Computed values

Ca2In5Bi [Pbam]
functional: r2SCAN
absorption of a small sphere in water (400 to 700 nm): 12 μm²/μm³
absorption of a small sphere in water (700 to 1350 nm): 2.2 μm²/μm³

La2Pt4In3Ge [P-4m2]
functional: r2SCAN
absorption of a small sphere in water (400 to 700 nm): 24 μm²/μm³
absorption of a small sphere in water (700 to 1350 nm): 5.8 μm²/μm³

CaMg5In6 [Immm]
functional: r2SCAN
absorption of a small sphere in water (400 to 700 nm): 9.8 μm²/μm³
absorption of a small sphere in water (700 to 1350 nm): 2.4 μm²/μm³

Ca2BiSb [R3m]
functional: r2SCAN+rVV10
absorption of a small sphere in water (400 to 700 nm): 9.1 μm²/μm³
absorption of a small sphere in water (700 to 1350 nm): 1.3 μm²/μm³

Ca2Pd3AuAs4 [P-4m2]
functional: r2SCAN
absorption of a small sphere in water (400 to 700 nm): 27 μm²/μm³
absorption of a small sphere in water (700 to 1350 nm): 5.2 μm²/μm³

Ta2V3Sn [P6_3/mmc]
functional: r2SCAN
absorption of a small sphere in water (400 to 700 nm): 13 μm²/μm³
absorption of a small sphere in water (700 to 1350 nm): 4.1 μm²/μm³

Y6PdAs2Se3 [C2/m]
functional: r2SCAN
absorption of a small sphere in water (400 to 700 nm): 16 μm²/μm³
absorption of a small sphere in water (700 to 1350 nm): 15 μm²/μm³

Cu4Au4Zn [I4/mmm]
functional: r2SCAN
absorption of a small sphere in water (400 to 700 nm): 28 μm²/μm³
absorption of a small sphere in water (700 to 1350 nm): 1.3 μm²/μm³

CaPt5 [P6/mmm]
functional: r2SCAN
absorption of a small sphere in water (400 to 700 nm): 16 μm²/μm³
absorption of a small sphere in water (700 to 1350 nm): 3.7 μm²/μm³

Y4CuGe8 [Pmm2]
functional: r2SCAN
absorption of a small sphere in water (400 to 700 nm): 16 μm²/μm³
absorption of a small sphere in water (700 to 1350 nm): 5.3 μm²/μm³

AcMg4In2 [R-3m]
functional: r2SCAN
absorption of a small sphere in water (400 to 700 nm): 11 μm²/μm³
absorption of a small sphere in water (700 to 1350 nm): 4.2 μm²/μm³

NbNi2Pt2 [C2/c]
functional: r2SCAN
absorption of a small sphere in water (400 to 700 nm): 9.0 μm²/μm³
absorption of a small sphere in water (700 to 1350 nm): 3.3 μm²/μm³

Sr2MgGa2 [C2/m]
functional: r2SCAN
absorption of a small sphere in water (400 to 700 nm): 20 μm²/μm³
absorption of a small sphere in water (700 to 1350 nm): 6.9 μm²/μm³

La2RhPd3Ga4 [P-4m2]
functional: r2SCAN
absorption of a small sphere in water (400 to 700 nm): 24 μm²/μm³
absorption of a small sphere in water (700 to 1350 nm): 5.2 μm²/μm³

PtCuAl [Fdd2]
functional: r2SCAN
absorption of a small sphere in water (400 to 700 nm): 18 μm²/μm³
absorption of a small sphere in water (700 to 1350 nm): 5.0 μm²/μm³

CaHfRh2 [P4/mmm]
functional: r2SCAN
absorption of a small sphere in water (400 to 700 nm): 24 μm²/μm³
absorption of a small sphere in water (700 to 1350 nm): 6.7 μm²/μm³

CsCl-type plutonium arsenide
functional: r2SCAN
absorption of a small sphere in water (400 to 700 nm): 15 μm²/μm³
absorption of a small sphere in water (700 to 1350 nm): 4.6 μm²/μm³

Ca2NiZn [R3m]
functional: r2SCAN+rVV10
absorption of a small sphere in water (400 to 700 nm): 35 μm²/μm³
absorption of a small sphere in water (700 to 1350 nm): 8.6 μm²/μm³

Cu13Al3 [Amm2]
functional: r2SCAN
absorption of a small sphere in water (400 to 700 nm): 24 μm²/μm³
absorption of a small sphere in water (700 to 1350 nm): 1.1 μm²/μm³

LaPdZn2Ga [Imm2]
functional: r2SCAN
absorption of a small sphere in water (400 to 700 nm): 25 μm²/μm³
absorption of a small sphere in water (700 to 1350 nm): 4.7 μm²/μm³

ordered In0.5Ga0.5 [C2/m]
functional: r2SCAN
absorption of a small sphere in water (400 to 700 nm): 5.5 μm²/μm³
absorption of a small sphere in water (700 to 1350 nm): 1.7 μm²/μm³

LaZrAs2 [R-3m]
functional: r2SCAN
absorption of a small sphere in water (400 to 700 nm): 12 μm²/μm³
absorption of a small sphere in water (700 to 1350 nm): 11 μm²/μm³

TiWC [P2_1/c]
functional: r2SCAN
absorption of a small sphere in water (400 to 700 nm): 11 μm²/μm³
absorption of a small sphere in water (700 to 1350 nm): 4.7 μm²/μm³

ScHfSi4 [Amm2]
functional: r2SCAN
absorption of a small sphere in water (400 to 700 nm): 12 μm²/μm³
absorption of a small sphere in water (700 to 1350 nm): 4.4 μm²/μm³

Mg9InGa2 [P4/mmm]
functional: r2SCAN
absorption of a small sphere in water (400 to 700 nm): 7.7 μm²/μm³
absorption of a small sphere in water (700 to 1350 nm): 2.0 μm²/μm³

YMgPt4Al2 [R-3m]
functional: r2SCAN
absorption of a small sphere in water (400 to 700 nm): 23 μm²/μm³
absorption of a small sphere in water (700 to 1350 nm): 3.5 μm²/μm³

TiCuAl2 [P4/mmm]
functional: r2SCAN
absorption of a small sphere in water (400 to 700 nm): 12 μm²/μm³
absorption of a small sphere in water (700 to 1350 nm): 5.0 μm²/μm³

CaAc2Si2 [P4/mbm]
functional: r2SCAN
absorption of a small sphere in water (400 to 700 nm): 14 μm²/μm³
absorption of a small sphere in water (700 to 1350 nm): 3.5 μm²/μm³

LaYInGa [F-43m]
functional: r2SCAN
absorption of a small sphere in water (400 to 700 nm): 15 μm²/μm³
absorption of a small sphere in water (700 to 1350 nm): 3.3 μm²/μm³

Sc3Ag2Zn4 [C2/m]
functional: r2SCAN
absorption of a small sphere in water (400 to 700 nm): 25 μm²/μm³
absorption of a small sphere in water (700 to 1350 nm): 5.9 μm²/μm³

HfRh5Al4 [P4/mmm]
functional: r2SCAN
absorption of a small sphere in water (400 to 700 nm): 18 μm²/μm³
absorption of a small sphere in water (700 to 1350 nm): 5.1 μm²/μm³

Sc4MgCu3 [Pmmm]
functional: r2SCAN
absorption of a small sphere in water (400 to 700 nm): 24 μm²/μm³
absorption of a small sphere in water (700 to 1350 nm): 9.1 μm²/μm³